Calculated properties

1. Rh$_2$ScZr$_6$ (space group C2/m): r²SCAN single-crystal elastic constant C46 -9.0 GPa